Simulation summary

Compound, Space group, Theory, Result, experimental value
scandium dioxide (ScO2), C2/m, r2SCAN, Cv (T = 50 K) 2.4 J/(mol K); Cv (T = 100 K) 14.7 J/(mol K); Cv (T = 200 K) 41.1 J/(mol K); Cv (T = 298 K) 54.9 J/(mol K); Cv (T = 600 K) 68.4 J/(mol K); Cv (T = 1000 K) 72.3 J/(mol K), -
trinickel silicide (Ni3Si), I4/mmm, r2SCAN, E_above_hull 47 meV per atom; crystal binding energy relative to isolated atoms 5.05 eV atom⁻¹; DOS at E_F 0.50 per eV per atom; bare linear specific-heat coefficient γ_b 4.72 mJ/(mol K²); theoretical density 8.12 g cm⁻³, Ni3Si (Pm-3m): density 7.857 g/cm³ (X-ray)